{"compound": "amorphous Nb0.6Hf0.4O1.4N0.6 on 4H-SiC", "method": "r2SCAN with hybrid band edges", "remark": "a learned potential made the glass", "valence-band edge of 4H-SiC above that of Nb0.6Hf0.4O1.4N0.6 [eV]": 0.929}
{"compound": "Zr2Ti3Ru", "space_group": "R-3m", "method": "r2SCAN meta-GGA", "L* value": 81, "redness (a*)": -4, "b* value": 1, "C* (CIELAB color)": 4}
{"compound": "La2Au2Al", "space_group": "C2/m", "method": "r2SCAN meta-GGA", "elastic constant C46 [GPa]": 8.5}
{"compound": "CdBr2(0001) on top of BaSe(100)", "method": "r2SCAN+rVV10", "interfacial work of separation [J/m²]": 0.253, "minimum distance across the interface d_min [Å]": 3.70, "interface dipole barrier [eV]": -0.0340}
{"compound": "Hf3Fe2Au", "space_group": "P4/mmm", "method": "r2SCAN meta-GGA", "antiferromagnetic-to-paramagnetic transition temperature [K]": 564, "mean-field estimate of the ordering temperature [K]": 726, "Curie–Weiss temperature [K]": 617}
{"compound": "LaBiO4", "space_group": "C2/c", "method": "r2SCAN meta-GGA", "remark": "doubtful", "hole effective mass (harmonic mean over directions) [m₀]": 2.342}
{"compound": "junction between Ge0.875Si0.125 and Sn0.125Si0.875 (substrate: Si0.75Ge0.25(001))", "method": "HSE06 + spin-orbit coupling", "conduction-band edge of Sn0.125Si0.875 above that of Ge0.875Si0.125 [eV]": -0.361, "valence-band edge of Ge0.875Si0.125 above that of Sn0.125Si0.875 [eV]": 0.428, "computed energy gap of Ge0.875Si0.125 [eV]": 0.654, "computed energy gap of Sn0.125Si0.875 [eV]": 0.721}
{"compound": "Ra3Y2O5Cl2", "space_group": "I4/mmm", "method": "r2SCAN shifted to the HSE06 gap", "optical absorption edge at 1 μm⁻¹ (direct transitions only) [eV]": 5.80, "computed E_onset − E_g [eV]": 0.61, "optical absorption edge at 10 μm⁻¹ (direct transitions only) [eV]": 6.22, "direct absorption coefficient at 589 nm [per μm]": 0.00, "ideal PCE at 0.5 μm absorber thickness (direct transitions only) [%]": 0.0}
{"compound": "BeCdSn2As4", "space_group": "I-4", "system": "at 600 K", "method": "r2SCAN+rVV10", "κ_L ∥ a (within one 100 nm grain) [W/(m K)]": 3.0, "intragranular κ_lat along the b axis (grain size 100 nm) [W/(m K)]": 3.0, "lattice thermal conductivity along the c axis within a single 100 nm grain [W/(m K)]": 2.3}
{"compound": "arsenopyrite-type RhP2", "system": "As incorporated on the P sublattice (As_{P}), at (0.34, 0.62, 0.13), Wyckoff 4e, for the growth condition that minimizes the defect's E_f", "method": "r2SCAN with HSE06 band edges", "defect formation energy of the 0 charge state for E_F at the valence band edge [eV]": 0.07}
{"compound": "ZnIn4P4S", "space_group": "R3m", "method": "Boltzmann equation in r2SCAN+rVV10", "off-diagonal share of the lattice thermal conductivity at room temperature from r2SCAN Boltzmann transport [%]": 0.81, "max/min LTC anisotropy at room temperature (DFT-r2SCAN + BTE)": 1.10, "lowest principal lattice thermal conductivity at room temperature from the phonon Boltzmann equation with r2SCAN force constants [W/(m K)]": 11.58, "mean relative phonon linewidth at room temperature (BTE, r2SCAN) [%]": 1.48, "average lattice thermal conductivity at room temperature from the Boltzmann transport equation with r2SCAN [W/(m K)]": 11.95, "direction-averaged lattice thermal conductivity κ_L for 20 nm grains at room temperature from dispersion-corrected r2SCAN [W/(m K)]": 2.44}
{"compound": "Tl3Cu3Ta2S8", "space_group": "C2", "system": "Mn incorporated on the Ta sublattice (Mn_{Ta})", "method": "HSE06 hybrid DFT", "(0/−) thermodynamic transition level above the valence band edge [eV]": 0.90, "(0/−) thermodynamic transition level below the conduction band edge [eV]": 1.72, "(−/2−) thermodynamic transition level above the valence band edge [eV]": 1.20, "(−/2−) thermodynamic transition level below the conduction band edge [eV]": 1.42, "(2−/3−) thermodynamic transition level above the valence band edge [eV]": 1.47, "(2−/3−) thermodynamic transition level below the conduction band edge [eV]": 1.15}
{"compound": "Mn6FeIr", "space_group": "P4/mmm", "method": "r2SCAN meta-GGA", "formation energy [eV/atom]": -0.16}
{"compound": "CaAuGe2", "space_group": "Cmcm", "method": "r2SCAN meta-GGA", "bare intraband plasma frequency ħω_p [eV]": 4.44, "minimum principal-axis bare plasma energy ħω_p,min [eV]": 2.04, "lowest plasmon energy [eV]": 13.42, "solar absorptance at zero transmittance [%]": 42, "daylight transmission at 10 nm thickness [%]": 36, "width of the photon-energy range with hyperbolic dispersion [eV]": 0.00}
{"compound": "K3Pu3SbS8", "space_group": "R-3m", "method": "r2SCAN+rVV10", "modulus of the Pu atomic spin moment with SO coupling [μB]": 4.32, "total spin magnetic moment with spin-orbit coupling [μB per formula unit]": 13.55}
{"compound": "Sc4C3", "space_group": "I-43d", "system": "(100) surface", "method": "r2SCAN meta-GGA", "remark": "may be polar", "surface formation energy [J/m²]": 2.13}